Simulation summary

Compound; Symmetry; System; Method; Remark; (3+/2+) CTL above the VBM [eV]; (3+/2+) CTL below the CBM [eV]; (2+/+) CTL above the VBM [eV]; (2+/+) CTL below the CBM [eV]; (+/0) CTL above the VBM [eV]; (+/0) CTL below the CBM [eV]
2H-MoSe2; P63/mmc; interstitial Mo; HSE06; The perfect crystal gains by a distortion that a defect or a carrier set off in another calculation, so it is probably unstable at 0 K, and these numbers are for the undistorted form; 0.12; 1.36; 0.94; 0.54; 1.30; 0.18